First-principles data

Formula; Method; γ_int [J/m²]
HfSi2 on O-terminated diamond(001); r2SCAN meta-GGA; -5.90
Be/InAs(100) interface; r2SCAN meta-GGA; 1.57
TaSi2/Si(111) interface, with interfacial Pt; r2SCAN meta-GGA; 1.21
Pb/InAlP2(110) interface; r2SCAN meta-GGA; 0.61
Ag/Cd2SeTe(110) interface; r2SCAN meta-GGA; 0.659
VPd2/AlGaN2(000-1) interface; r2SCAN meta-GGA; 1.32
PtSn/3C-SiC(100) interface; r2SCAN meta-GGA; 1.23
Ca2N/4H-SiC(000-1) interface; r2SCAN meta-GGA; 0.85
YGe/GaAs(100) interface; r2SCAN meta-GGA; -1.09
ZrRu/AlGaSb2(001) interface; r2SCAN meta-GGA; 0.60
ScGe/SiGe(100) interface; r2SCAN meta-GGA; 0.896
Zr2Ag/3C-SiC(110) interface; r2SCAN meta-GGA; 1.55
WB/GaAs(100) interface; r2SCAN meta-GGA; 2.05
Lu3Si5 on InAs(110); r2SCAN meta-GGA; -0.22
Zr5Si3/InAlAs2(001) interface; r2SCAN meta-GGA; 0.148
YB12/4H-SiC(0001) interface; r2SCAN meta-GGA; 1.54
Ti2Pd3/AlGaAs2(001) interface; r2SCAN meta-GGA; 0.57
NbNi3/ZnO(000-1) interface; r2SCAN meta-GGA; 1.62
Nb/H-terminated diamond(110) interface; r2SCAN meta-GGA; 1.38
RuSb/InP(100) interface; r2SCAN meta-GGA; 0.69
Zn/Cd2SeTe(110) interface; r2SCAN meta-GGA; 0.46
NbCr2/c-BN(001) interface; r2SCAN meta-GGA; 3.45
NiZn/Ge(110) interface; r2SCAN meta-GGA; 0.67
Ni3Si/AlN(10-10) interface; r2SCAN meta-GGA; 2.50